Computed values

r2SCAN with HSE06 band edges gives a Cr-for-Sn substitution (Cr_Sn) in monoclinic Be2Sn2As3P (space group C2) an ε(−1/0) − E_v of 0.65 eV, an E_c − ε(−1/0) of 0.71 eV, an ε(−2/−1) − E_v of 1.29 eV and an E_c − ε(−2/−1) of 0.07 eV.
r2SCAN gives tetragonal TaNi9In2 (space group P4/mmm) a density of electronic states at ε_F of 0.55 per eV per atom.
HSE06+SOC gives monoclinic Ag2In2TeSe3 (space group C2) a σ/τ (undoped, best-conducting axis, 600 K) of 0.00083 ×10¹⁸ per Ω m s, a σ/τ (undoped, best-conducting axis, 900 K) of 0.025 ×10¹⁸ per Ω m s, a second-largest eigenvalue of the σ/τ tensor at zero doping and 600 K of 0.00078 ×10¹⁸ per Ω m s, a second-largest eigenvalue of the σ/τ tensor at zero doping and 900 K of 0.024 ×10¹⁸ per Ω m s, a smallest eigenvalue of the σ/τ tensor at zero doping and 600 K of 0.00072 ×10¹⁸ per Ω m s and a smallest eigenvalue of the σ/τ tensor at zero doping and 900 K of 0.022 ×10¹⁸ per Ω m s.
N12 predicts that tetragonal BeOsSn (space group I4mm) has an average volume per atom of 14.2 Å^3/atom.
r2SCAN gives Au7Sn2Ge2 (space group C2/m) an interband contribution to ε_2 at 0.5 eV of 125, an interband contribution to ε_2 at 0.75 eV of 88, an interband contribution to ε_2 at 1 eV of 65, an interband contribution to ε_2 at 1.25 eV of 50, an interband contribution to ε_2 at 1.5 eV of 37 and an interband contribution to ε_2 at 2 eV of 23.
HSE06 predicts that orthorhombic LiAcTh2N4 (space group Cmcm) has a calculated E_g^dir of 1.79 eV, a bandgap calculated with spin–orbit coupling (SOC) of 1.14 eV and a calculated direct gap E_g,dir with spin-orbit coupling included of 1.50 eV.
r2SCAN+rVV10 predicts that triclinic C5H6N10O (space group P-1) has an elastic constant C45 of 3.4 GPa, an elastic constant C46 of -4.7 GPa and an elastic constant C56 of -4.0 GPa.
r2SCAN predicts that a (101)-oriented tetragonal Mn3Co4Ga surface (space group I4/mmm) (half a plane of Ga termination above Co) has a shift of the outer Ga atoms toward the vacuum, relative to the slab midplane of -0.07 angstrom.